LaBi3Te6 (space group P21/m), interstitial H, in the growth that favours it most / r²SCAN+rVV10 with HSE06 band edges / formation energy with Fermi level at valence band top (charge +1): 1.09 eV / formation energy with Fermi level at valence band top (charge -1): 2.43 eV
aluminum monoxide (AlO) (space group Immm) / GGA-PBEsol (remark: without LO-TO splitting) / top optical phonon: 666 cm⁻¹
YMgRh4Ga2 (space group P4/mmm) / r²SCAN / unscreened plasma energy of free electrons: 3.86 eV / lowest plasmon: 14.82 eV / sunlight absorbed by an opaque piece: 47 % / daylight through a 10 nm film: 25 % / width of hyperbolic range: 0.00 eV / mean interband ε2 from 800 to 2500 nm: 27
BaGa2B2O7 (space group R32) / N12 / theoretical band gap: 4.40 eV
RuPS (space group P2_1/c), (001) surface plane, 8.1 Å slab / r²SCAN (remark: doubtful: it includes the strain energy of another functional's geometry) / surface energy: 1.00 J/m²
MnP-type palladium monosilicide (space group Pnma), H_i / r²SCAN / binding energy of one added H atom: -1.33 eV / volume that one added H atom takes up: 5.3 Å³ / change of the cell's net moment with one H atom added: 0.00 μB
iodosodalite (Na4Al3Si3O12I) / r²SCAN / field gradient Vzz (Na): 0.68 ×10²¹ V/m² / field gradient's asymmetry (Na): 0.00 / quadrupole coupling size (Na): 1.71 MHz / highest NQR line (Na): 0.854 MHz / field gradient Vzz (Al): -0.21 ×10²¹ V/m² / field gradient's asymmetry (Al): 0.00
YCd2NpO6 (space group R3) / r²SCAN+U / magnetisation: 0.16 T